First-principles data

Ge<sub>2</sub>InSb<sub>3</sub>Te<sub>4</sub>Se<sub>4</sub> [No. 8]; PBEsol; volume of the conventional unit cell: 787.2 Å³; number of formula units Z: 2; volume per atom: 28.12 Å³
KSrV2O5F [P4/mmm]; r2SCAN; volume of the conventional unit cell (10 atoms): 115.1 Å³
Cu2GaAlO4 [P-3m1]; PBE; volume of the conventional unit cell (8 atoms): 87.69 Å³
CaAg [No. 63]; PBEsol; volume of the conventional unit cell: 206.2 Å³; number of atoms in the cell: 8; volume per atom: 25.78 Å³
CsCl-type CoSi; LDA; volume of the conventional unit cell: 20.24 Å³; number of atoms in the cell: 2
Ni<sub>4</sub>Rh<sub>3</sub>Ir [No. 12]; r2SCAN; volume of the conventional unit cell: 200.0 Å³; number of atoms in the cell: 16
3R-MoS<sub>2</sub>; r2SCAN+rVV10; volume of the conventional unit cell (hexagonal axes, 9 atoms): 162.3 Å³
AcRhIn<sub>5</sub> [No. 123]; r2SCAN; volume of the conventional unit cell: 177.9 Å³; number of formula units Z: 1
AuCu<sub>2</sub>PSe<sub>4</sub> [No. 121]; HSE06; volume of the conventional unit cell (Z = 2): 348.9 Å³
SiGe [No. 186]; GFN1-xTB (tight binding); volume of the conventional unit cell: 185.2 Å³; number of atoms in the cell: 8; volume per atom: 23.14 Å³
Sr4Te2SeS [P2/m]; r2SCAN+rVV10; volume of the conventional unit cell: 261.8 Å³; number of atoms in the cell: 8
TaAs [I41md]; vdW-DF2; volume of the conventional unit cell (Z = 4): 152.4 Å³
Ta<sub>4</sub>Mn<sub>3</sub>Fe [No. 47]; PBEsol; volume of the conventional unit cell (8 atoms): 110.7 Å³; volume per atom: 13.84 Å³
MoRu<sub>3</sub> [No. 187]; LDA; volume of the conventional unit cell: 54.28 Å³; number of formula units Z: 1
Ba<sub>3</sub>Ti<sub>2</sub>O<sub>6</sub> [No. 139]; r2SCAN; volume of the conventional unit cell: 345.6 Å³; number of formula units Z: 2
ZrAsS [No. 129]; r2SCAN+rVV10; volume of the conventional unit cell (Z = 2): 109.4 Å³
2H-WS2 [P63/mmc]; PET-OMat-S+D3(BJ) (machine-learned potential); volume of the conventional unit cell: 105.8 Å³; number of formula units Z: 2
K<sub>2</sub>TaNbO<sub>6</sub> [No. 38]; r2SCAN; volume of the conventional unit cell: 257.1 Å³; number of formula units Z: 2
Mg<sub>4</sub>InGaAs<sub>2</sub>N<sub>8</sub> [No. 6]; r2SCAN; volume of the conventional unit cell: 196.4 Å³; number of formula units Z: 1
Sn2Ge5C [Cmm2]; GFN1-xTB (tight binding); volume of the conventional unit cell (Z = 2): 354.9 Å³
Ho<sub>3</sub>Mg<sub>2</sub>P<sub>4</sub> [No. 166]; r2SCAN; volume of the conventional unit cell (hexagonal axes): 571.0 Å³; number of formula units Z: 3
Pb4As2O [I4/mmm]; MACE-MPA-0 (machine-learned potential); volume of the conventional unit cell: 370.5 Å³; number of atoms in the cell: 14
MnCo2Ni5 [Fmm2]; MACE-MPA-0 (machine-learned potential); volume of the conventional unit cell: 357.4 Å³; number of formula units Z: 4
OsSi [Pm-3m]; PBEsol; volume of the conventional unit cell (2 atoms): 25.36 Å³; volume per atom: 12.68 Å³